| Formula | Space group | Theory | Electron DOS mass mde [m_0] | Effective density of states in the conduction band at 300 K [cm^-3] | Energy distance from the lowest conduction band to the next [eV] | Hole effective mass [m_0] | Effective hole mass for density of states calculations [m_0] | Valence-band effective DOS at 300 K [cm^-3] |
|---|---|---|---|---|---|---|---|---|
| Au3Rb3Cl8 | C2/c, No. 15 | r²SCAN+rVV10 | 2.4 | 9.3e+19 | 0.12 | 0.35 | 0.76 | 1.6e+19 |